Calculated properties

crystal  symmetry  functional  mean energy of a set of vacancies [eV]
U5Ge4  P6_3/mcm  r2SCAN meta-GGA  0.94
Ti2Rh  I4/mmm  r2SCAN meta-GGA  2.19